Ag$_3$In$_4$ [I4/mmm]; r2SCAN; unit-cell volume 307.6 Å³; number of formula units Z 2
GeSe$_2$Zn [P3m1]; r2SCAN+rVV10; cell volume V 92.48 Å³; number of atoms in the cell 4
Pb$_5$S$_4$Se [I4/mmm]; LDA; unit cell volume (20 atoms) 511.8 Å³
Ca$_4$Po$_3$Te [Pm-3m]; PET-MAD-S 1.6 (machine-learned potential); unit cell volume (Z = 1) 272.5 Å³
HgPb$_2$ [I4/mmm]; LDA; volume of the conventional unit cell (Z = 2) 159.1 Å³
ClCuLaNb$_2$O$_7$ [Pbam]; r2SCAN+U; conventional cell volume (48 atoms) 710.4 Å³; volume per atom 14.80 Å³
Ge6Se5S [Imm2]; r2SCAN+rVV10; unit cell volume (24 atoms) 563.5 Å³
Pd$_3$Si$_4$ [R-3m]; r2SCAN; unit-cell volume (hexagonal axes) 330.9 Å³; number of formula units Z 3
Al$_2$PrSi$_2$ [P-3m1]; PBEsol; unit-cell volume 104.2 Å³; number of atoms in the cell 5
Bi2Te3 [C2/m]; r2SCAN+rVV10; unit cell volume (Z = 4) 708.4 Å³; volume per atom 35.42 Å³
ClCs$_2$F [R-3m]; PBEsol+D3; conventional cell volume (hexagonal axes) 390.5 Å³; number of formula units Z 3; volume per atom 32.54 Å³
In$_3$Rh$_2$Ru [P4/mmm]; PBEsol; unit cell volume 97.18 Å³; number of atoms in the cell 6
NaCl-type manganese monotelluride; r2SCAN+rVV10; volume of the conventional unit cell (Z = 4) 195.4 Å³
Al$_8$Au [I4/mmm]; SevenNet-l3i5 (machine-learned potential); unit-cell volume 299.8 Å³; number of formula units Z 2; volume per atom 16.65 Å³
titanium(III) nitride; r2SCAN; unit-cell volume 75.84 Å³; number of atoms in the cell 8; volume per atom 9.480 Å³
trimercury dioxide sulfate [P3$_1$21]; r2SCAN+rVV10; unit cell volume (Z = 3) 432.0 Å³
chromous bromide [P4$_2$/mnm]; r2SCAN+rVV10; cell volume V (Z = 2) 161.9 Å³
LaNpO$_2$S [P3m1]; r2SCAN; cell volume (5 atoms) 95.20 Å³
CdGePbS$_4$ [I-4]; PBEsol; unit cell volume 380.6 Å³; number of formula units Z 2
AlCu$_5$Hg$_2$ [Fmmm]; LDA+SOC; unit cell volume 426.6 Å³; number of atoms in the cell 32; volume per atom 13.33 Å³
CdMgS$_2$ [P4/mmm]; PET-OMAD-S (machine-learned potential); volume of the conventional unit cell 74.84 Å³; number of atoms in the cell 4; volume per atom 18.71 Å³
AlBIr$_3$ [R-3m]; r2SCAN; unit-cell volume (hexagonal axes) 409.7 Å³; number of formula units Z 6
Cl$_6$CsLi$_4$Rb [C2/m]; PET-MAD-S 1.6 (machine-learned potential); conventional cell volume (Z = 2) 568.6 Å³; volume per atom 23.69 Å³
CMo$_2$Zn [R-3m]; r2SCAN; cell volume (hexagonal axes, 12 atoms) 159.5 Å³
In3GaTe2SeS [Cm]; r2SCAN+rVV10; unit-cell volume (16 atoms) 500.9 Å³; volume per atom 31.30 Å³
MnPRu [Pnma]; PBE; cell volume 159.6 Å³; number of formula units Z 4
FeMo$_4$Sc [C2/m]; r2SCAN; volume of the conventional unit cell (12 atoms) 190.9 Å³
Mg8TaNb3O18 [P3]; r2SCAN; unit cell volume 321.7 Å³; number of formula units Z 1
carbon diselenide [R-3c]; PET-OMAD-S+D3(BJ) (machine-learned potential); conventional cell volume (hexagonal axes) 1787 Å³; number of formula units Z 24
Y2Co2Ge2C [C2/m]; r2SCAN; unit cell volume 224.6 Å³; number of atoms in the cell 14
HfK$_2$MgS$_4$ [I-42m]; r2SCAN+rVV10; cell volume V 392.6 Å³; number of formula units Z 2
BiSb$_3$SeTe$_5$ [Cm]; MACE-MPA-0+D3(BJ) (machine-learned potential); volume of the conventional unit cell 628.8 Å³; number of formula units Z 2; volume per atom 31.44 Å³